- rhombohedral Ga4BAs4Sb (No. 160): PET-OMat-S (machine-learned potential) volume of the unit cell (hexagonal axes) 688.4 Å³, number of atoms in the cell 30, volume per atom 22.95 Å³
- orthorhombic HfZr3O8 (No. 38): MACE-MPA-0+D3(BJ) (machine-learned potential) volume of the unit cell 274.2 Å³, number of formula units Z 2, volume per atom 11.42 Å³
- tetragonal KNaCdTe2 (No. 119): r2SCAN+D3(BJ) volume of the unit cell 328.6 Å³, number of atoms in the cell 10
- SrNiGa6 (P4/mmm): DFT (PBEsol) volume of the unit cell 143.8 Å³, number of formula units Z 1
- monoclinic MoGaO3 (No. 11): r2SCAN meta-GGA (remark: not the ground state) volume of the unit cell (10 atoms) 127.9 Å³
- LaRhTeO6 (P-31c): r2SCAN+rVV10 volume of the unit cell 244.4 Å³, number of atoms in the cell 18
- Sn4Se3S5 (Cm): PBE+D3(BJ) volume of the unit cell (24 atoms) 566.5 Å³
- Au (R-3m): r2SCAN meta-GGA volume of the unit cell (hexagonal axes) 158.4 Å³, number of atoms in the cell 9
- orthorhombic HBO2 (No. 33): r2SCAN meta-GGA volume of the unit cell 109.9 Å³, number of atoms in the cell 16
- cubic ZnTe (No. 216): r2SCAN meta-GGA volume of the unit cell (Z = 4) 228.6 Å³, volume per atom 28.58 Å³
- tetragonal CdPd5As (No. 123): SCAN volume of the unit cell (7 atoms) 111.4 Å³
- tetragonal K3HI2 (No. 123): PET-OMat-S+D3(BJ) (machine-learned potential) volume of the unit cell (Z = 1) 248.7 Å³
- D1a WNi4: DFT (PBEsol) volume of the unit cell 112.7 Å³, number of formula units Z 2, volume per atom 11.27 Å³
- cubic Na3LiH4 (No. 221): r2SCAN+D3(BJ)-ATM volume of the unit cell 97.73 Å³, number of formula units Z 1
- trigonal Cu2ZrAs2 (No. 164): r2SCAN+D3(BJ)+SOC volume of the unit cell (5 atoms) 84.00 Å³, volume per atom 16.80 Å³
- triclinic CuCrF6 (No. 2): r2SCAN+U volume of the unit cell (8 atoms) 93.52 Å³